Computed values

intermetallic Cu4ZnAl (Amm2, no. 38), slab: large
functional: RPBE
remark: −1.17 eV on another face
E_ads(H) − E_ads(CH3) (RPBE): -0.82 eV